DFT results

SevenNet-l3i5 (machine-learned potential) run on AgLaO3 (R-3c) finished: volume of the conventional unit cell (hexagonal axes) = 419.5 Å³, number of formula units Z = 6, volume per atom = 13.98 Å³
PET-OMat-S (machine-learned potential) run on CaP2Ru2 (I4/mmm) finished: conventional cell volume = 163.3 Å³, number of atoms in the cell = 10